Simulation summary

Compound  Symmetry  Case  Method  Result
ScCu2PbP2  No. 164  face: (0 0 1)  r2SCAN meta-GGA  area-averaged γ of the equilibrium crystal shape (ECS) 0.62 J m⁻²; flatness of the Wulff polyhedron 2.24; elongation ratio of the Wulff shape 1; ECS sphericity 0.81; ΔEf (5 nm particle) -0.493 eV per atom; {0001} Wulff area fraction 42 %
sinoite (Si2ON2)  -  -  r2SCAN meta-GGA  area-averaged γ of the equilibrium crystal shape (ECS) 2.32 J m⁻²
LiZnAlF6  No. 149  -  r2SCAN meta-GGA  area-averaged γ of the equilibrium crystal shape (ECS) 0.49 J m⁻²; flatness of the Wulff polyhedron 2.42; elongation ratio of the Wulff shape 1